Compound; Symmetry; Functional; Result
YMn4B; P6/mmm, No. 191; r2SCAN meta-GGA; "ω_p 2.48 eV; r.m.s. Fermi speed 1.99 ×10⁵ m/s; ρ·λ 21.2 ×10⁻¹⁶ Ω m²; plasma frequency along the direction where it is lowest 1.30 eV; plasma frequency along the direction where it is highest 2.90 eV; figure of merit ρλ along the optimal transport axis 16.8 ×10⁻¹⁶ Ω m²"
UCo2Ge2; C2/m, No. 12; r2SCAN meta-GGA; "ω_p 1.66 eV; r.m.s. Fermi speed 1.51 ×10⁵ m/s; ρ·λ 30.9 ×10⁻¹⁶ Ω m²; plasma frequency along the direction where it is lowest 1.34 eV; plasma frequency along the direction where it is highest 1.87 eV; figure of merit ρλ along the optimal transport axis 26.7 ×10⁻¹⁶ Ω m²"
NaCl3; Pm-3n, No. 223; r2SCAN meta-GGA; "ω_p 4.62 eV; r.m.s. Fermi speed 6.83 ×10⁵ m/s; ρ·λ 18.7 ×10⁻¹⁶ Ω m²"
Sr2Pd4AlSn3; P-4m2, No. 115; r2SCAN meta-GGA; "ω_p 4.85 eV; r.m.s. Fermi speed 6.26 ×10⁵ m/s; ρ·λ 13.5 ×10⁻¹⁶ Ω m²; plasma frequency along the direction where it is lowest 3.90 eV; plasma frequency along the direction where it is highest 5.26 eV; figure of merit ρλ along the optimal transport axis 11.1 ×10⁻¹⁶ Ω m²"
Bi2Te; I41/amd, No. 141; r²SCAN+rVV10; "ω_p 4.15 eV; r.m.s. Fermi speed 8.68 ×10⁵ m/s; ρ·λ 26.8 ×10⁻¹⁶ Ω m²; plasma frequency along the direction where it is lowest 3.89 eV; plasma frequency along the direction where it is highest 4.27 eV; figure of merit ρλ along the optimal transport axis 25.6 ×10⁻¹⁶ Ω m²"
Li3Cd2PtO6; C2/m, No. 12; r2SCAN meta-GGA; "ω_p 1.40 eV; r.m.s. Fermi speed 1.53 ×10⁵ m/s; ρ·λ 42.0 ×10⁻¹⁶ Ω m²; plasma frequency along the direction where it is lowest 1.03 eV; plasma frequency along the direction where it is highest 1.66 eV; figure of merit ρλ along the optimal transport axis 31.0 ×10⁻¹⁶ Ω m²"
breithauptite (NiSb); P63/mmc, No. 194; r2SCAN meta-GGA; "ω_p 6.46 eV; r.m.s. Fermi speed 8.15 ×10⁵ m/s; ρ·λ 10.1 ×10⁻¹⁶ Ω m²; plasma frequency along the direction where it is lowest 6.26 eV; plasma frequency along the direction where it is highest 6.56 eV; figure of merit ρλ along the optimal transport axis 9.93 ×10⁻¹⁶ Ω m²"
Ba2LaIn2Bi4; C2/m, No. 12; r²SCAN+rVV10; "ω_p 2.26 eV; r.m.s. Fermi speed 4.37 ×10⁵ m/s; ρ·λ 46.1 ×10⁻¹⁶ Ω m²; plasma frequency along the direction where it is lowest 1.35 eV; plasma frequency along the direction where it is highest 2.83 eV; figure of merit ρλ along the optimal transport axis 33.0 ×10⁻¹⁶ Ω m²"